Simulation summary

Sc2CoSi2 [No. 12] by r2SCAN → single-axis rms displacement u_rms (Sc, 298 K) 0.073 angstrom, single-axis rms displacement u_rms (Co, 298 K) 0.069 angstrom, single-axis rms displacement u_rms (Si, 298 K) 0.070 angstrom
MgZnO2 [No. 33] by r2SCAN → single-axis rms displacement u_rms (Mg, 298 K) 0.080 angstrom, single-axis rms displacement u_rms (Zn, 298 K) 0.082 angstrom, single-axis rms displacement u_rms (O, 298 K) 0.081 angstrom